Calculated properties

HSE06+D3 gives Be2TeSe in I-42d a conventional cell volume (16 atoms) of 299.0 Å³.
PET-OMat-S (machine-learned potential) gives ZrRu₃Si₂ in No. 191 a conventional cell volume (Z = 1) of 93.21 Å³.
r2SCAN gives Ti₃V₃MoFe in No. 148 a conventional cell volume (hexagonal axes) of 689.1 Å³ and a number of atoms in the cell of 48.
r2SCAN gives Pt₅InP in No. 123 a conventional cell volume (7 atoms) of 110.6 Å³.
r2SCAN+rVV10 predicts that TlBa₅I₅ in No. 12 has a conventional cell volume of 1050 Å³ and a number of atoms in the cell of 22.
PBE predicts that CdF₂ in No. 136 has a conventional cell volume of 96.61 Å³, a number of formula units Z of 2 and a volume per atom of 16.10 Å³.
PBEsol gives CuAgAl₁₂ in No. 12 a conventional cell volume (28 atoms) of 442.2 Å³.
SevenNet-l3i5 (machine-learned potential) predicts that Zr₆AgGa in No. 200 has a conventional cell volume of 170.7 Å³, a number of atoms in the cell of 8 and a volume per atom of 21.34 Å³.
r2SCAN predicts that ZrRuSi in No. 189 has a conventional cell volume (9 atoms) of 142.8 Å³.
PBEsol gives Fr₂CaTe₂ in No. 72 a conventional cell volume (Z = 4) of 991.3 Å³.
HSE06 gives HfPtGe in No. 62 a conventional cell volume (Z = 4) of 201.4 Å³.
Stillinger-Weber (force field) gives CdHgTe2 in R3m a conventional cell volume (hexagonal axes) of 406.1 Å³ and a number of atoms in the cell of 12.
AM05 gives KLaZr₂O₆ in No. 225 a conventional cell volume (Z = 4) of 564.5 Å³.
PET-OMAD-S (machine-learned potential) gives TaIr in No. 141 a conventional cell volume (8 atoms) of 125.7 Å³.
PET-MAD-S 1.6 (machine-learned potential) predicts that LiSbS in P21/m has a conventional cell volume of 143.0 Å³ and a number of formula units Z of 2.
HSE06 predicts that Cu₄Zn₂Si₂Se₇S in No. 6 has a conventional cell volume of 337.9 Å³ and a number of formula units Z of 1.
LDA predicts that ordered Cd₀.₅Zn₀.₅O in No. 156 has a conventional cell volume (4 atoms) of 53.51 Å³ and a volume per atom of 13.38 Å³.
PBE predicts that CdZnTe₂ in No. 156 has a conventional cell volume of 131.5 Å³ and a number of formula units Z of 1.
PBE predicts that Pb₂Si in No. 44 has a conventional cell volume of 419.2 Å³ and a number of formula units Z of 4.
PBEsol predicts that LuTiSeO₆ in No. 149 has a conventional cell volume (Z = 1) of 106.6 Å³.
r2SCAN predicts that Cr2N in P-31m has a conventional cell volume (Z = 3) of 92.43 Å³.
PBEsol predicts that CsAcTe₂ in No. 166 has a conventional cell volume (hexagonal axes, 12 atoms) of 532.7 Å³.
r2SCAN+rVV10 predicts that Ir₂Te₃S in No. 186 has a conventional cell volume of 548.6 Å³, a number of formula units Z of 4 and a volume per atom of 22.86 Å³.
PET-OMAD-S (machine-learned potential) predicts that CrMoO6 in P4/mmm has a conventional cell volume (8 atoms) of 100.9 Å³.
r2SCAN gives Eu3AuO6 in P-1 a conventional cell volume (Z = 1) of 142.6 Å³ and a volume per atom of 14.26 Å³.
SevenNet-l3i5 (machine-learned potential) predicts that CsKAg₂F₆ in No. 97 (remark: doubtful) has a conventional cell volume of 351.6 Å³ and a number of formula units Z of 2.
r2SCAN gives Cr₃C₆Te₄ in No. 164 a conventional cell volume (13 atoms) of 255.1 Å³.
HSE06 predicts that Cu3Ag in I4/mmm has a conventional cell volume of 107.9 Å³ and a number of atoms in the cell of 8.
TPSS predicts that CaPdH₄ in No. 71 has a conventional cell volume of 127.2 Å³ and a number of atoms in the cell of 12.
r2SCAN+rVV10 predicts that Al₅As₄P in No. 5 has a conventional cell volume of 889.6 Å³ and a number of formula units Z of 4.
MACE-MPA-0 (machine-learned potential) gives Pb₄Sn₂SeTe₅ in No. 156 a conventional cell volume (12 atoms) of 404.3 Å³.
r2SCAN gives ZnCN₂ in No. 131 a conventional cell volume of 103.1 Å³ and a number of formula units Z of 2.